P₄Pr₃Rb₃S₁₆ (P1̄, #2), F_S defect, crystallographic site 2i, (x, y, z) = (0.27, 0.08, 0.7)
functional: HSE06
remark: 4f levels left out
transition level (+1/−1) above Ev: 1.69 eV
transition level (+1/−1) below Ec: 1.58 eV

BBi₃O₉Te (P6₃, #173), Pb_Bi defect
functional: HSE06
transition level (+1/−1) above Ev: 1.07 eV
transition level (+1/−1) below Ec: 2.96 eV